Simulation summary

Sc₃Se₄ [Cmmm, orthorhombic]
functional: r2SCAN
shear modulus: 45.5 GPa
Young's modulus: 111 GPa
Poisson ratio: 0.22
density: 4.70 g/cm³
hydrostatic bulk modulus: 65.4 GPa
universal anisotropy index: 0.33

Cu₂In₅Mg₄ [P2/m, monoclinic]
functional: r2SCAN
shear modulus: 21.1 GPa
Young's modulus: 56.0 GPa
Poisson ratio: 0.33
density: 5.84 g/cm³
hydrostatic bulk modulus: 53.4 GPa
universal anisotropy index: 0.84

NiSi₂Th [Cmcm, orthorhombic]
functional: r2SCAN
shear modulus: 83 GPa
Young's modulus: 209 GPa

AlPO4 [P21]
functional: r2SCAN
shear modulus: 19.9 GPa
Young's modulus: 43.0 GPa
Poisson ratio: 0.08
density: 2.20 g/cm³
hydrostatic bulk modulus: 15.6 GPa
universal anisotropy index: 1.2
experiment: AlPO4 (berlinite, P3121): bulk modulus = 29.3 GPa (298 K, adiabatic, constant electric field); AlPO4 (hexagonal, P3121): density = 2.59 g/cm³ (298 K); AlPO4 (α-quartz type, P3121): shear modulus = 33.02 GPa (298 K, Hill average from single-crystal constants, ultrasonic pulse), Poisson's ratio = 0.09 (298 K, Hill average from single-crystal constants, ultrasonic pulse)

Cd5TeS4 [I-4m2]
functional: r²SCAN+rVV10
shear modulus: 15.0 GPa
Young's modulus: 41.4 GPa
Poisson ratio: 0.38
density: 5.08 g/cm³
hydrostatic bulk modulus: 57.8 GPa
universal anisotropy index: 1.3

barium tritelluride [P4̄2₁m, tetragonal]
functional: r2SCAN
shear modulus: 17 GPa
Young's modulus: 42 GPa

VZn₂ [Cmmm, orthorhombic]
functional: r²SCAN+rVV10
shear modulus: 72 GPa
Young's modulus: 179 GPa

FeH₅Lu [Cmcm, orthorhombic]
functional: r2SCAN
shear modulus: 58.1 GPa
Young's modulus: 145 GPa
Poisson ratio: 0.25
density: 7.64 g/cm³
hydrostatic bulk modulus: 93.6 GPa
universal anisotropy index: 0.44

brookite titania [Pbca, orthorhombic]
functional: r2SCAN
shear modulus: 90 GPa
Young's modulus: 236 GPa
experiment: TiO2 (phase not stated): Young's modulus = 282 GPa (ceramic, 298 K, extrapolated to zero porosity); TiO2 (rutile, P42/mnm): shear modulus = 108.1 GPa

CaInYZn [F4̄3m, cubic]
functional: r2SCAN
shear modulus: 33.1 GPa
Young's modulus: 81.5 GPa
Poisson ratio: 0.23
density: 5.04 g/cm³
hydrostatic bulk modulus: 50.7 GPa
universal anisotropy index: 0.61

AgRbS₃Zr [Cmc2₁, orthorhombic]
functional: r2SCAN
shear modulus: 16 GPa
Young's modulus: 41 GPa

As₂S₆Sn [R3, rhombohedral]
functional: r²SCAN+rVV10
shear modulus: 15 GPa
Young's modulus: 37 GPa

BiCuSe₃Sr [P2₁/m, monoclinic]
functional: r²SCAN+rVV10
shear modulus: 25.2 GPa
Young's modulus: 64.6 GPa
Poisson ratio: 0.28
density: 6.34 g/cm³
hydrostatic bulk modulus: 48.2 GPa
universal anisotropy index: 0.70

In₂O₄₉P₁₂Si₂Ti₆ [R3̄, rhombohedral]
functional: r2SCAN
shear modulus: 49 GPa
Young's modulus: 123 GPa

Au₄O₄Si [P4₂/n, tetragonal]
functional: r2SCAN
shear modulus: 15 GPa
Young's modulus: 44 GPa

La₃S₆Sc [R3̄, rhombohedral]
functional: r²SCAN+rVV10
shear modulus: 18.3 GPa
Young's modulus: 50.0 GPa
Poisson ratio: 0.37
density: 3.97 g/cm³
hydrostatic bulk modulus: 61.1 GPa
universal anisotropy index: 1.3

Mn2Zn5Ga [Pbam]
functional: r2SCAN
shear modulus: 58.5 GPa
Young's modulus: 145 GPa
Poisson ratio: 0.24
density: 7.51 g/cm³
hydrostatic bulk modulus: 92.4 GPa
universal anisotropy index: 0.15

Ga₁₂IrLa₄ [Im3̄m, cubic]
functional: r2SCAN
shear modulus: 54.6 GPa
Young's modulus: 133 GPa
Poisson ratio: 0.22
density: 7.55 g/cm³
hydrostatic bulk modulus: 78.3 GPa
universal anisotropy index: 0.00

Ag₄BaMg₆ [P6̄m2, hexagonal]
functional: r2SCAN
shear modulus: 12 GPa
Young's modulus: 33 GPa

CuMgS₃Sc [P2₁/m, monoclinic]
functional: r2SCAN
shear modulus: 21.6 GPa
Young's modulus: 59.0 GPa
Poisson ratio: 0.36
density: 3.54 g/cm³
hydrostatic bulk modulus: 71.9 GPa
universal anisotropy index: 8.8

As₄Ca₅P₄ [C2/m, monoclinic]
functional: r2SCAN
shear modulus: 37 GPa
Young's modulus: 90 GPa

C₂₀H₂₆MnN₄O₁₂S₂ [P1̄, triclinic]
functional: r²SCAN+rVV10
shear modulus: 10.7 GPa
Young's modulus: 28.4 GPa
Poisson ratio: 0.32
density: 1.80 g/cm³
hydrostatic bulk modulus: 24.1 GPa
universal anisotropy index: 2.9

CaCuO₂ [P4/mmm, tetragonal]
functional: r2SCAN
shear modulus: 75 GPa
Young's modulus: 190 GPa

Ta2Co3Si [P63/mmc]
functional: r2SCAN
shear modulus: 135 GPa
Young's modulus: 346 GPa
Poisson ratio: 0.28
density: 12.6 g/cm³
hydrostatic bulk modulus: 265 GPa